Computed values

compound & symmetry & theory & conventional cell volume (Z = 4) [Å³] \\
\hline
Li5Al3Si2P2 & P-4m2 & HSE06 & 799.2 \\